Calculated properties

tetragonal tantalum zirconium vanadium nitride Ta₂ZrVN₄ (space group P4mm)
functional: r2SCAN meta-GGA
remark: not the ground state; doubtful
unit-cell volume (8 atoms): 84.84 Å³

orthorhombic rhenium iridium boride Re₂IrB₆ (space group Cmcm)
functional: r2SCAN meta-GGA
unit-cell volume: 328.3 Å³
number of atoms in the cell: 36

monoclinic NaH₂ICl₈ (space group C2/m)
functional: r²SCAN+rVV10
unit-cell volume: 587.8 Å³
number of formula units Z: 2

ScZr2NbC4 (space group R-3m)
functional: r2SCAN meta-GGA
unit-cell volume (hexagonal axes, Z = 3): 300.0 Å³
volume per atom: 12.50 Å³

rhombohedral lead bismuth sulfide Pb₃Bi₂S₆ (space group R3̄m)
functional: SCAN+rVV10
unit-cell volume (hexagonal axes): 859.0 Å³
number of atoms in the cell: 33

orthorhombic Ru₇Rh intermetallic (space group Fmm2)
functional: r2SCAN meta-GGA
unit-cell volume (32 atoms): 432.3 Å³
volume per atom: 13.51 Å³

trigonal hafnium molybdenum vanadium nitride HfMo₃V₂N₆ (space group P3m1)
functional: PET-OMat-S (machine-learned potential)
unit-cell volume: 119.1 Å³
number of formula units Z: 1
volume per atom: 9.925 Å³

orthorhombic iron cobalt boride Fe₃CoB₄ (space group Imm2)
functional: PET-OMat-S (machine-learned potential)
unit-cell volume (Z = 2): 126.9 Å³

LuTaON2 (space group Pnma)
functional: r2SCAN meta-GGA
unit-cell volume (Z = 4): 237.6 Å³

tetragonal lithium magnesium zirconium nitride Li₄MgZr₁₅N₂₀ (space group I4/m)
functional: r2SCAN meta-GGA
unit-cell volume: 925.6 Å³
number of atoms in the cell: 80
volume per atom: 11.57 Å³

cubic MgHfPtZn intermetallic (space group F4̄3m)
functional: PET-OMat-S (machine-learned potential)
unit-cell volume: 275.1 Å³
number of formula units Z: 4
volume per atom: 17.19 Å³

rhombohedral scandium aluminum gallium nitride ScAlGa₂N₄ (space group R3m)
functional: vdW-DF
unit-cell volume (hexagonal axes, 24 atoms): 246.5 Å³

HfNiSi2 (space group Pmma)
functional: DFT (PBE)
unit-cell volume: 121.9 Å³
number of atoms in the cell: 8

tetragonal strontium iridium germanide SrIrGe₃ (space group I4mm)
functional: r2SCAN meta-GGA
unit-cell volume (Z = 2): 203.5 Å³
volume per atom: 20.35 Å³

tetragonal ordered In₀.₅Al₀.₅Sb (space group P4̄m2)
functional: PBE+D3(BJ)
unit-cell volume: 128.4 Å³
number of atoms in the cell: 4

Sr2Au3Sn (space group R-3m)
functional: vdW-DF2
unit-cell volume (hexagonal axes): 502.1 Å³
number of formula units Z: 3

K4OI2 (space group I4/mmm)
functional: r2SCAN meta-GGA
unit-cell volume (14 atoms): 485.7 Å³
volume per atom: 34.69 Å³

ScPtP (space group P-6m2)
functional: HSE06 hybrid DFT
unit-cell volume (Z = 1): 50.59 Å³
volume per atom: 16.86 Å³

orthorhombic Al₂Pt intermetallic (space group Cmc2₁)
functional: DFT (PBEsol)
unit-cell volume (Z = 4): 187.5 Å³
volume per atom: 15.63 Å³

TaMo5Pt2 (space group P-4m2)
functional: PET-OMat-S (machine-learned potential)
unit-cell volume: 127.8 Å³
number of formula units Z: 1

tetragonal Ca₅AuZn₄ intermetallic (space group P4/mmm)
functional: r2SCAN meta-GGA
unit-cell volume: 242.4 Å³
number of formula units Z: 1

rhombohedral Mg₇S₂Se₃Te₂ (space group R3m)
functional: DFT (PBEsol)
unit-cell volume (hexagonal axes, 42 atoms): 1132 Å³

hexagonal LaPd₂Ga intermetallic (space group P6₃/mmc)
functional: DFT (PBEsol)
unit-cell volume: 159.3 Å³
number of atoms in the cell: 8
volume per atom: 19.91 Å³

rhombohedral Nb₃Mo₃IrAl intermetallic (space group R3)
functional: DFT (PBEsol)
unit-cell volume (hexagonal axes, Z = 3): 380.9 Å³
volume per atom: 15.87 Å³

defect chalcopyrite ZnGa₂Se₄
functional: DFT (PBEsol)
unit-cell volume (14 atoms): 329.3 Å³

cubic aluminum gallium antimonide Al₃GaSb₄ (space group P4̄3m)
functional: DFT (PBE)
unit-cell volume: 241.6 Å³
number of formula units Z: 1

monoclinic Au₃CuSn₄ intermetallic (space group C2/m)
functional: PET-OMAD-S (machine-learned potential)
unit-cell volume: 342.9 Å³
number of formula units Z: 2

orthorhombic TaSn₂ intermetallic (space group Fddd)
functional: r2SCAN meta-GGA
unit-cell volume (Z = 16): 1072 Å³

monoclinic aluminum bromide AlBr₃ (space group P2₁/c)
functional: DFT-LDA
unit-cell volume (Z = 4): 467.2 Å³
volume per atom: 29.20 Å³

orthorhombic Ag₂TiS₂Te (space group Cmc2₁)
functional: r2SCAN meta-GGA
unit-cell volume: 608.5 Å³
number of formula units Z: 4
volume per atom: 25.36 Å³

Sn5Ge3Si2 (space group Cm)
functional: PET-MAD-S 1.6 (machine-learned potential)
unit-cell volume (20 atoms): 562.6 Å³

Co2GaGe (space group Fm-3m)
functional: optPBE-vdW
unit-cell volume (Z = 4): 197.0 Å³